Computed values

- TiW3 [Fm-3m]: r²SCAN cell volume (Z = 4) 252.3 Å³, volume per atom 15.77 Å³
- orthorhombic LiSi2N3 [#36]: r²SCAN volume of the unit cell (24 atoms) 232.6 Å³
- hexagonal InNb12MgSi4C6 [#174]: r²SCAN cell volume (Z = 1) 347.8 Å³
- monoclinic AgPtTi [#10]: PET-OMat-S (machine-learned potential) conventional cell volume 98.25 Å³, number of formula units Z 2, volume per atom 16.37 Å³
- monoclinic Mg10GeBi [#5]: PBE+D3(BJ) volume of the conventional unit cell 520.7 Å³, number of atoms in the cell 24, volume per atom 21.69 Å³
- triclinic ordered In0.5Al0.25Ga0.25Te [#1]: LDA volume of the unit cell 233.0 Å³, number of atoms in the cell 8, volume per atom 29.13 Å³
- trigonal La3Sb2S [#164]: LDA unit cell volume (6 atoms) 178.2 Å³
- rhombohedral MgNaK3Cl6 [#167]: r²SCAN+rVV10 volume of the conventional unit cell (hexagonal axes, Z = 6) 1685 Å³
- La8CoIr2 [C2/m]: r²SCAN unit cell volume 721.8 Å³, number of atoms in the cell 22
- cubic HfAu3NaTe4 [#215]: SevenNet-0 (machine-learned potential) conventional cell volume (Z = 1) 291.7 Å³
- anti-Ruddlesden-Popper Ba4Sb2O [I4/mmm]: GGA-PBE conventional cell volume (Z = 2) 514.6 Å³
- tetragonal Co5Sb4 [#87]: SevenNet-l3i5 (machine-learned potential) unit cell volume 304.5 Å³, number of atoms in the cell 18
- CsGdHgS3 [Cmcm]: r²SCAN+rVV10 unit cell volume 682.1 Å³, number of atoms in the cell 24
- orthorhombic Hf12Si13 [#59]: r²SCAN unit cell volume (50 atoms) 839.5 Å³
- Ti3NbCo4Si4 [Pm]: GGA-PBEsol conventional cell volume 171.2 Å³, number of formula units Z 1
- InGa [Pmmn]: r²SCAN cell volume V 89.24 Å³, number of atoms in the cell 4